Hf2WO6F2 (Cmm2) by r²SCAN → self-trapping energy for holes 0.55 eV, position of the hole polaron level relative to the valence band edge 1.41 eV
Cs3Cu2Cl5 (Pnma) by r²SCAN+rVV10 → self-trapping energy for holes 0.61 eV, position of the hole polaron level relative to the valence band edge 1.29 eV
K2Si4O9 (P63/m) by r²SCAN → self-trapping energy for holes 0.74 eV, position of the hole polaron level relative to the valence band edge 2.34 eV
Na2MoO4 (Fd-3m) by r²SCAN → self-trapping energy for holes 0.64 eV, position of the hole polaron level relative to the valence band edge 1.60 eV